Computed values

[r2SCAN+rVV10] beryllium telluride (110)/zinc silicon arsenide (110) junction, lattice match 3 (remark: this method missed its lab check): VBM of the film relative to the substrate = -0.06 eV, CBM of the film relative to the substrate = 0.64 eV
[r2SCAN meta-GGA] La3Mg (space group Imm2): E_coh = 3.41 eV atom⁻¹, calculated density = 5.34 g/cm^3
[GGA-PBEsol] Hf2HgI2Br2 (space group C2/m) (remark: doubtful): average electronic part of the relative permittivity = 10.13, static refractive index n(0) averaged over directions = 3.183
[r2SCAN meta-GGA] La4MgIn12 (space group Im-3m): In 5p orbital occupancy per atom = 2.0, band center ε_5p − EF of occupied In states = -2.65 eV